Task: estimate the r²SCAN result for KScTi2O6 in #44.
Answer: unit cell volume (Z = 2) 222.1 Å³